DFT results

Compound & Symmetry & Theory & Single-crystal elastic constant C11 [GPa] & Single-crystal elastic constant C12 [GPa] & Single-crystal elastic constant C13 [GPa] & Single-crystal elastic constant C22 [GPa] & Single-crystal elastic constant C23 [GPa] & Single-crystal elastic constant C33 [GPa] \\
\hline
C$_{4}$H$_{14}$F$_{5}$InN$_{2}$ & Ibam, #72 & r2SCAN+rVV10 & 30.7 & 24.1 & 21.2 & 44.3 & 35.2 & 98.5 \\